Calculated properties

We ran PET-MAD-S 1.6+D3(BJ) (machine-learned potential) on trigonal GaInN3Sc in P3m1 and found that its ΔEf is -0.83 eV/atom.
We ran PBE on tetragonal C3Si2Ti in I-4m2 (biaxially strained by +3% in the (001) plane) and found that its volume per atom is 11.8 Å³/atom.
We ran MACE-MPA-0 (machine-learned potential) on rhombohedral MgO2Sn in R3m and found that its ΔEf is -1.85 eV/atom.
When tetragonal Cs3H5Mn in I4/mcm is calculated with r2SCAN, the theoretical direct band gap is 2.55 eV.
We ran r2SCAN+rVV10 on orthorhombic NiTaTe5 in Cmcm and found that its largest principal value of ωp is 4.13 eV and its plasma frequency anisotropy ωp,max/ωp,mid is 1.5.
When orthorhombic CoH4Y in Cmcm is calculated with r2SCAN, the ΔEf is -0.53 eV/atom.
We ran r2SCAN on ZrVC2 in P4/mmm and found that its N(E) within ~0.2 eV of EF is 0.469 states/eV per atom, its avg. Fermi velocity vF is 4.117 10⁵ m/s, its GH is 180.6 GPa, its modulus of elasticity (Hill average) is 437.2 GPa, its elastic stiffness constant C11 is 487.0 GPa and its elastic stiffness constant C12 is 141.1 GPa.
We ran r2SCAN on orthorhombic PtSiY in Pnma and found that its discrepancy between the Pt d states below EF and those of Cu is 0.73 eV.
When hexagonal BaRbSb in P6_3/mmc is calculated with r2SCAN+rVV10, the volumetric mass density is 4.82 g/cc, the formation energy with respect to competing phases is -67 meV atom⁻¹ and the crystal binding energy relative to isolated atoms is 2.97 eV/atom.
We ran revPBE on cubic HfIr3 in Pm-3m and found that its N(E) within ~0.2 eV of EF is 0.735 states/eV per atom and its avg. Fermi velocity vF is 4.757 10⁵ m/s.
We ran r2SCAN+U fit to orders on monoclinic Co2F3O in P2_1 and found that its spin-wave bandwidth from exchange constants fitted to magnetic orderings is 103 meV, its Curie-Weiss temperature from energy mapping is -536 K and its mean-field T_N from exchange constants fitted to magnetic orderings is 626 K.
When orthorhombic B2Mo2Ni in Immm is calculated with r2SCAN, the modulus of elasticity in shear is 195 GPa and the Young's modulus (Y) is 486 GPa.